Calculated properties

formula, symmetry, system, method, remark, result
C₁₂H₉Cl₂N₅OZn₂, C2/c, -, r²SCAN+rVV10, -, electron band mass 12.00 m0
GaN channel with a B₀.₉Al₀.₁O₁.₅ dielectric, -, -, r²SCAN with hybrid band edges, a learned potential made the glass, VBM of GaN relative to B₀.₉Al₀.₁O₁.₅ 2.291 eV
LaYNi₄, F4̄3m, -, r²SCAN, -, density of states at the Fermi level 0.42 per eV per atom
MgV₄S₈, F4̄3m, -, HSE, -, calculated electronic band gap 1.65 eV
Na₂MnSnS₄, I4̄, "+3% equibiaxial strain in (001), other strain components zero", r²SCAN, -, magnetization M 0.00 μB/atom
Heusler LaAg₂In, -, (111) slab, r²SCAN, -, γ_surf 0.97 J/m²
K2SnAs2Se6, P-3, -, r²SCAN+rVV10, -, shear modulus 15 GPa; E-modulus 38 GPa
MgHf₂O₅, Cmcm, "neutral Hf vacancy, Hf-rich limit", r²SCAN, -, change in total magnetic moment 0.0 μB
ordered FeSe₀.₅S₀.₅, P4mm, T/K = 300, r²SCAN+rVV10, -, lattice thermal conductivity κL of an individual 100 nm crystallite along the a axis 5.9 W/mK; intragranular κ_lat along the b axis (grain size 100 nm) 5.9 W/mK; c-axis κph within one 100 nm crystallite 0.81 W/mK
SnHgS2, P3m1, "Bi substituting for S (site 1 of 2), 1 in 18", HSE, doubtful: it relaxed to a cell whose proportions differ from the given one's by over 8%, substitutional energy 2.25 eV
HoAgPb, P6₃mc, hole carriers, r²SCAN + spin-orbit coupling, "The undoped crystal's own electrons and holes change the coefficient by 10 μV/K or more up to 10²⁰ per cm³ at 300 K, up to 10²¹ at 600 K and up to 10²¹ at 900 K, and the second set's often at heavier doping and lower temperature too. Those values, of which some even have their sign reversed, hang on the overlap, and on giving electrons and holes the same relaxation time. r2SCAN can close a real gap", thermopower S with 1e+18 carriers/cm³ at 900 K -34 μV K⁻¹; thermopower S with 1e+19 carriers/cm³ at 900 K -33 μV K⁻¹; thermopower S with 1e+20 carriers/cm³ at 900 K -31 μV K⁻¹; thermopower S with 1e+21 carriers/cm³ at 900 K 19 μV K⁻¹
YbOs₂P₂, I4/mmm, -, r²SCAN, -, 5d orbital population per Yb atom (occupied states) 2.0; 4f orbital population per Yb atom (occupied states) 13.7; normalized first moment of the occupied Yb 4f projected density of states about EF -0.46 eV; 5d orbital population per Os atom (occupied states) 7.1; normalized first moment of the occupied Os 5d projected density of states about EF -3.48 eV; 3p orbital population per P atom (occupied states) 3.3